Calculated properties

ScAl3C3 (Pbca); r²SCAN; unit-cell volume (56 atoms): 646.8 Å³
MgCoCuO3 (Pmn2_1); r²SCAN; unit-cell volume (Z = 2): 115.3 Å³
TaNb3Au (Cmmm); BEEF-vdW; unit-cell volume: 363.1 Å³; number of atoms in the cell: 20; volume per atom: 18.15 Å³
Hf2Nb2Ru (I4/mmm); r²SCAN; unit-cell volume: 182.3 Å³; number of atoms in the cell: 10
KrH2 (P4_2/mnm); BEEF-vdW; unit-cell volume: 173.8 Å³; number of atoms in the cell: 6
Zr4C2AsSe (P-6m2); PET-MAD-S 1.6 (machine-learned potential); unit-cell volume (Z = 1): 131.6 Å³
LaIn3Cu4O8 (R-3m); PBEsol; unit-cell volume (hexagonal axes): 704.0 Å³; number of atoms in the cell: 48
Sc3Se2S2 (C2/m); PBEsol; unit-cell volume (14 atoms): 284.6 Å³
Ca2Ni4PtAs3 (P-4m2); r²SCAN; unit-cell volume (10 atoms): 161.5 Å³
WMo4Al3 (I4/mcm); PET-MAD-S 1.6 (machine-learned potential); unit-cell volume (32 atoms): 490.1 Å³
CsKTcO4 (P21/m); r²SCAN; unit-cell volume (14 atoms): 313.7 Å³
Ba2TaTiO6 (P4/mmm); r²SCAN; unit-cell volume: 133.0 Å³; number of atoms in the cell: 10; volume per atom: 13.30 Å³
Cd2Zn4S2Te3Se (C2); PBEsol; unit-cell volume (Z = 2): 554.0 Å³; volume per atom: 23.09 Å³
magnesium antimonate (P-31m); r²SCAN; unit-cell volume: 105.0 Å³; number of atoms in the cell: 9
Fe2GaCrO6 (Cm); r2SCAN+U; unit-cell volume: 217.4 Å³; number of formula units Z: 2
Nb2NiSe6 (P-3m1); vdW-DF-cx; unit-cell volume: 178.7 Å³; number of atoms in the cell: 9; volume per atom: 19.85 Å³
AuSn5P4 (I4/mmm); PBEsol; unit-cell volume: 426.0 Å³; number of formula units Z: 2; volume per atom: 21.30 Å³
Ag2GeTeS2 (Cmc21); HSE06+D3; unit-cell volume (Z = 4): 580.3 Å³; volume per atom: 24.18 Å³
iron palladium (R-3m); MACE-MPA-0 (machine-learned potential); unit-cell volume (hexagonal axes): 84.51 Å³; number of atoms in the cell: 6
CuNiVO4 (P4122); r2SCAN+U; unit-cell volume: 286.2 Å³; number of atoms in the cell: 28
chalcopyrite magnesium silicon phosphide; PBEsol; unit-cell volume (16 atoms): 331.4 Å³
Hf8RhCu3 (P4/mmm); r²SCAN; unit-cell volume: 223.1 Å³; number of atoms in the cell: 12
Cs2O (R-3m); vdW-DF3-opt2; unit-cell volume (hexagonal axes, 18 atoms): 586.3 Å³
InAl2Sb3 (P3m1); PBE; unit-cell volume (6 atoms): 193.2 Å³